Simulation summary

With r2SCAN and r2SCAN+rVV10, we obtain for In2ZnSeS3 in P1 (remark: signs depend on the cell's orientation) an electro-optic coefficient r32 of -0.34 pm/V, an electro-optic coefficient r21 of -0.33 pm/V, an electro-optic coefficient r11 of -0.31 pm/V, an electro-optic coefficient r23 of -0.17 pm/V, an electro-optic coefficient r61 of -0.13 pm/V and an electro-optic coefficient r13 of -0.09 pm/V.
Calculations on C6H6CaCl2N2O in Pc with r2SCAN and r2SCAN+rVV10 (remark: signs depend on the cell's orientation) yield an electro-optic coefficient r21 of -0.06 pm/V, an electro-optic coefficient r13 of -0.05 pm/V, an electro-optic coefficient r11 of 0.02 pm/V and an electro-optic coefficient r23 of 0.01 pm/V.
Calculations on Bi3(Se2O5)(SeO3)3F in P21 with DFT (r2SCAN) (remark: signs depend on the cell's orientation) yield an electro-optic coefficient r63 of -0.21 pm/V and an electro-optic coefficient r41 of 0.03 pm/V.
Calculations on ordered FeAs0.5P1.5 in Pm with DFT (r2SCAN) (remark: signs depend on the cell's orientation) yield an electro-optic coefficient r51 of -0.34 pm/V, an electro-optic coefficient r53 of -0.31 pm/V, an electro-optic coefficient r23 of -0.22 pm/V and an electro-optic coefficient r42 of -0.01 pm/V.
With r2SCAN and r2SCAN+rVV10, we obtain for Ag3VSe3S in R3m (remark: signs depend on the cell's orientation) an electro-optic coefficient r13 of 1.01 pm/V, an electro-optic coefficient r33 of 0.95 pm/V, an electro-optic coefficient r51 of 0.62 pm/V and an electro-optic coefficient r22 of 0.19 pm/V.
Calculations on Ag3PO4 in R3c with DFT (r2SCAN) (remark: signs depend on the cell's orientation) yield an electro-optic coefficient r13 of -3.46 pm/V, an electro-optic coefficient r22 of 1.68 pm/V, an electro-optic coefficient r51 of -1.13 pm/V and an electro-optic coefficient r33 of -0.01 pm/V.
With r2SCAN and r2SCAN+rVV10, we obtain for SiTe2 in I-42d (remark: signs depend on the cell's orientation) an electro-optic coefficient r41 of -5.85 pm/V and an electro-optic coefficient r63 of -4.80 pm/V.
With r2SCAN and r2SCAN+rVV10, we obtain for AlInZnTeSe3 in P1 (remark: signs depend on the cell's orientation) an electro-optic coefficient r42 of -0.70 pm/V, an electro-optic coefficient r22 of -0.64 pm/V, an electro-optic coefficient r21 of -0.64 pm/V, an electro-optic coefficient r31 of -0.61 pm/V, an electro-optic coefficient r62 of -0.59 pm/V and an electro-optic coefficient r51 of 0.59 pm/V.
With r2SCAN and r2SCAN+rVV10, we obtain for BiYTe3 in R3m (remark: signs depend on the cell's orientation) an electro-optic coefficient r33 of 20.7 pm/V, an electro-optic coefficient r22 of -10.1 pm/V, an electro-optic coefficient r51 of -7.58 pm/V and an electro-optic coefficient r13 of 0.02 pm/V.
With DFT (r2SCAN), we obtain for chalcopyrite SnBeN2 (remark: signs depend on the cell's orientation) an electro-optic coefficient r41 of 1.21 pm/V and an electro-optic coefficient r63 of 0.89 pm/V.
With DFT (r2SCAN), we obtain for wurtzite-kesterite ZnCu2SiS4 (remark: signs depend on the cell's orientation) an electro-optic coefficient r11 of 1.38 pm/V, an electro-optic coefficient r23 of 1.21 pm/V, an electro-optic coefficient r42 of 1.02 pm/V, an electro-optic coefficient r13 of -0.79 pm/V, an electro-optic coefficient r51 of -0.77 pm/V and an electro-optic coefficient r21 of -0.51 pm/V.
With DFT (r2SCAN), we obtain for GaAs3O9 in Cc (remark: signs depend on the cell's orientation) an electro-optic coefficient r53 of -0.20 pm/V, an electro-optic coefficient r31 of -0.19 pm/V, an electro-optic coefficient r21 of 0.07 pm/V and an electro-optic coefficient r62 of -0.05 pm/V.